According to r2SCAN, Tl2GaGe2Si2BO12 (space group I-4) (temperature: 100) has a max. principal κL (100 K, BTE, r2SCAN) of 1.02 W m⁻¹ K⁻¹, an isotopically pure average lattice thermal conductivity at 100 K (r2SCAN, BTE) of 0.97 W m⁻¹ K⁻¹, a τ_4ph⁻¹/τ_tot⁻¹ for heat-carrying modes (r2SCAN-BTE, T = 100 K) of 11.4 %, a r2SCAN BTE mean free path Λ50 at 50% thermal conductivity accumulation at 100 K of 56.4 nm, a r2SCAN phonon thermal conductivity in the a direction at 100 K from Boltzmann transport theory of 1.02 W m⁻¹ K⁻¹ and a lattice contribution to the thermal conductivity along b at 100 K (Boltzmann transport, r2SCAN meta-GGA) of 1.02 W m⁻¹ K⁻¹.